First-principles data

| Formula | Space group | Case | Functional | Remark | Result |
|---|---|---|---|---|---|
| Ca₂W₂N₅ | C2/m, no. 12 | [010]–[001] shear strain: +1.5% | r²SCAN | - | ⟨dNN⟩ 1.973 angstrom; distance from tungsten to the closest atom in its first coordination shell 1.778 angstrom; longest W–X distance (X = first-shell neighbor) 2.134 angstrom |
| Nd₂(C₄H₄O₄)₂(C₂O₄)·2H₂O | P1̄, no. 2 | - | r²SCAN+rVV10 | - | modulus of elasticity in shear 15 GPa; E 39 GPa |
| FeIr₂Pt | P2/m, no. 10 | - | r²SCAN | - | electronic density of states N(EF) with SO coupling 0.75 per eV per atom; cohesive energy Ec including the spin-orbit interaction 5.76 eV atom⁻¹ |
| Zn₃B₇O₁₃F boracite | - | absolute temperature 600 K | r²SCAN | - | intragranular κ_lat along the a axis (grain size 100 nm) 2.8 W/(m·K); lattice thermal conductivity κL of an individual 100 nm crystallite along the b axis 2.8 W/(m·K); lattice contribution to the thermal conductivity along c within one grain of size 100 nm 2.9 W/(m·K) |
| Ti₄Ta₂AuC₄Cl₃ | C2/m, no. 12 | - | r²SCAN | - | magnetization M 0.0 μB/atom |
| ordered Mg₀.₇₅Zn₀.₂₅Ga | Immm, no. 71 | (100)-oriented surface, thickness t = 6.0 Å | HSE | - | electron work function 3.3 eV |
| glassy Te₀.₈₁Ge₀.₁₂Sb₀.₀₇ | - | - | r²SCAN+D3 | a learned potential made the glass | form. energy 0.062 eV atom⁻¹ |
| LaIr₂Ge | I4₁/amd, no. 141 | - | r²SCAN | - | modulus of elasticity in shear 60.6 GPa; E 161 GPa; ν 0.33; D_calc 12.5 g cm⁻³; bulk modulus B 159 GPa; universal anisotropy factor AU 0.15 |
| CsSmSiS₄ | P2₁2₁2₁, no. 19 | Co substituting for Sm | r²SCAN+rVV10 with HSE06 band edges | - | number of unpaired electrons outside 4f shells in charge state 0 2; number of unpaired electrons outside 4f shells in charge state -2 2 |
| CdSnPAs | I2₁2₁2₁, no. 24 | (100)-plane biaxial strain: -2% | HSE | - | computed Eg (direct) 0.765 eV; E_strain 5.960 meV atom⁻¹; average in-plane stress (tensile positive) -1.742 GPa |
| Ba₂Cu₂PuS₅ | C2/m, no. 12 | - | r²SCAN | - | EFG Vzz (Ba) -5.69 ×10²¹ V/m²; Ba-site field-gradient asymmetry parameter 0.68; magnitude of e²qQ/h at the Ba site 32.5 MHz; maximum barium nuclear quadrupole resonance (NQR) frequency 17.4 MHz; EFG Vzz (Cu) 2.00 ×10²¹ V/m²; Cu-site field-gradient asymmetry parameter 0.43 |
| C₄H₁₁NO₂ | P2₁/c, no. 14 | under 3 GPa pressure | r²SCAN+D4 | doubtful | electron effective mass m* 1.20 mₑ |
| Na₄ZnCr₃O₈ | R3̄m, no. 166 | - | r²SCAN+U | - | Re(ε) at 633 nm 3.3; imaginary dielectric function ε2(633 nm) 0.40 |
| AsTeS | C2/m, no. 12 | - | PET-OMAD-S (machine-learned potential) | doubtful: it relaxed to a cell whose proportions differ from the given one's by over 8% | lowest optical-branch frequency at the BZ center (negative for an imaginary mode) 46.20 cm^-1 |
| Cu₂ZnGe₀.₆₂₅Sn₀.₃₇₅S₄ | I4̄2m, no. 121 | random solid solution | HSE | - | computed bowing constant of the band gap 0.11 eV |
| Ba₂La₂CoTe₂O₁₂ | R3̄, no. 148 | absolute temperature 600 K | r²SCAN+U | - | ω at 50% κph accumulation 51 cm^-1; ω at 90% κph accumulation 168 cm^-1 |
| Cs₂SnTe₃ | Pbca, no. 61 | - | r²SCAN+rVV10 | - | E_form -0.9 eV atom⁻¹ |
| LiCuCO₃ | P2₁/c, no. 14 | Mg substituting for Li, under the most favorable growth conditions for the defect | r²SCAN with HSE06 band edges | - | ΔEf(q = +1) with the Fermi energy at the VBM 0.43 eV; ΔEf(q = 0) with the Fermi energy at the VBM 3.06 eV; ΔEf(q = -1) with the Fermi energy at the VBM 5.24 eV |
| Pd5ZnS | P4/mmm | - | r²SCAN | - | absorption cross section per unit volume of a small sphere in water from 400 to 700 nm 16 μm²/μm³; absorption cross section per unit volume of a small sphere in water from 700 to 1350 nm 2.9 μm²/μm³ |
| CrPd₅S | P4/mmm, no. 123 | - | r²SCAN | - | elastic constant C11 206 GPa; elastic constant C12 146 GPa; elastic constant C13 123 GPa; elastic constant C33 218 GPa; elastic constant C44 45.2 GPa; elastic constant C66 76.0 GPa |
| Mg₂NiPdAs₂ | Ibam, no. 72 | - | r²SCAN | - | ε2^inter(0.5 eV) 51; ε2^inter(0.75 eV) 34; ε2^inter(1 eV) 21; ε2^inter(1.25 eV) 14; ε2^inter(1.5 eV) 6.4; ε2^inter(2 eV) 4.0 |
| Ag₄AuTe₅ | I4/m, no. 87 | - | r²SCAN+rVV10 | - | electronic density of states N(EF) with SO coupling 0.51 per eV per atom |
| RhPd | P3m1, no. 156 | (112̄0)-oriented surface, thickness t = 8.1 Å | rev-vdW-DF2 | doubtful: it includes the strain energy of another functional's geometry | surface energy σ 2.3 J m-2 |
| MgCdO2 | Pmmn | (010) surface, 9.0 Å film | HSE | - | computed Eg (direct) 3.007 eV |